DFT results

We ran PET-MAD-S 1.6 (machine-learned potential) on Zr-site Nb (Nb_Zr) in tetragonal Zr2GaSb3 (P-4m2) (1-in-8 replacement) and found that its substitution energy E_sub is 1.0 eV. We ran HSE06+BSE on trigonal KAgSnF6 (P312) and found that its binding energy of the first direct exciton is 2.668 eV.